Calculated properties

The (10-10) surface plane of hexagonal Mg2FeGa3 (No. 194) (13.5 Å thick film) was studied in r2SCAN (remark: doubtful), where its γ_surf equals 0.72 J m-2. Within r2SCAN+rVV10, the (31-2) surface plane of monoclinic Sn4Se3S2 (No. 12) (S termination above Sn4Se3) is found to have a γ_surf of 0.31 J m-2. Within r2SCAN+rVV10, the (211) surface of In2SiPo (I-42d) is found to have a γ_surf of 0.63 J m-2. The (01-18) surface plane of rhombohedral Bi8Te3 (No. 166) was studied in r2SCAN+D4, where its γ_surf equals 0.45 J m-2. Within r2SCAN, the (001) surface plane of orthorhombic NiIr2 (No. 71) (spin-unpolarized) is found to have a γ_surf of 2.77 J m-2. Within r2SCAN, the (11-1) surface plane of monoclinic BaPt2Sb2 (No. 12) (half a layer of Ba termination above Pt) is found to have a γ_surf of 0.73 J m-2. The (11-21) surface plane of hexagonal Ta2Fe3Ge (No. 194) was studied in r2SCAN, where its γ_surf equals 2.60 J m-2. Within r2SCAN, the (01-12) surface plane of rhombohedral Pd2GaSn3 (No. 160) is found to have a γ_surf of 0.63 J m-2. The (100) surface plane of orthorhombic tellurium(IV) fluoride (TeF4) (No. 19) (F termination above F and TeF) was studied in r2SCAN+rVV10, where its γ_surf equals 0.30 J m-2. Within r2SCAN, the (0001) surface plane of hexagonal Mn3Ir (No. 194) (Mn3Ir termination above Mn3Ir) is found to have a γ_surf of 1.76 J m-2. Within r2SCAN, the (11-20) surface plane of rhombohedral NaF3 (No. 166) is found to have a γ_surf of 0.27 J m-2. Within r2SCAN, the (112) surface plane of tetragonal iron distannide (FeSn2) (No. 140) is found to have a γ_surf of 0.82 J m-2.